| Compound | Space group | Functional | Theoretical band gap [eV] |
|---|---|---|---|
| Eu₂Re₆S₁₁ | R3̄c | HSE | 2.03 |